Simulation summary

With rev-vdW-DF2, we obtain for cubic germanium telluride a unit cell volume (Z = 4) of 214.7 Å³.

With LDA, we obtain for CrNi4 (space group No. 87) a unit cell volume of 101.1 Å³, a number of atoms in the cell of 10 and a volume per atom of 10.11 Å³.

Calculations on RbLiZnO2 (space group No. 156) with PBEsol yield a unit cell volume of 66.78 Å³, a number of atoms in the cell of 5 and a volume per atom of 13.36 Å³.

Calculations on GdRh2In (space group No. 139) with r2SCAN yield a unit cell volume (8 atoms) of 146.0 Å³.

Calculations on NiAg2Al3 (space group No. 123) with PBE yield a unit cell volume (Z = 1) of 90.58 Å³.

With GAM, we obtain for Sn2Ge2SSe3 (space group I4/mmm) a unit cell volume of 432.2 Å³, a number of formula units Z of 2 and a volume per atom of 27.01 Å³.

Calculations on LaHf2Hg3In6 (space group No. 12) with SOGGA yield a unit cell volume (Z = 2) of 530.0 Å³.

With MACE-MPA-0 (machine-learned potential), we obtain for IrRh2CoAl4 (space group No. 166) a unit cell volume (hexagonal axes) of 316.5 Å³ and a number of formula units Z of 3.

With PET-OMAD-S+D3(BJ) (machine-learned potential), we obtain for CdHgCl4 (space group No. 12) a unit cell volume of 284.2 Å³ and a number of atoms in the cell of 12.

With PET-OMat-S (machine-learned potential), we obtain for Ti5VC2 (space group No. 6) a unit cell volume of 112.5 Å³ and a number of atoms in the cell of 8.

Calculations on Ba3NF3 (space group Pm-3m) with PBEsol yield a unit cell volume (Z = 1) of 162.7 Å³.

Calculations on AlB3N4 (space group Imm2) with PBE+D3(BJ) yield a unit cell volume (16 atoms) of 164.5 Å³.